Calculated properties

formula; space group; system; theory; result
AlGa2P2As; I-4m2; -; DD-RSH-CAM; calculated smallest direct gap 2.285 eV
C3H9ClSi; P21/m; +1.8% shear strain between [001] and [010]; HSE06+D3; "calculated smallest direct gap 7.237 eV; energy relative to the unstrained cell 0.032 meV/atom; shear stress 0.065 GPa"